DFT results

Calculations on C3 Ge2 Si4 Sn3 (Cm) with MACE-MPA-0 (machine-learned potential) (remark: doubtful: it relaxed to a cell whose proportions differ from the given one's by over 8%) yield a unit cell volume of 435.3 Å³ and a number of atoms in the cell of 24.

With PBEsol, we obtain for Al1 In1 S2 (R$\bar{3}$m) a cell volume V (hexagonal axes) of 237.9 Å³, a number of formula units Z of 3 and a volume per atom of 19.83 Å³.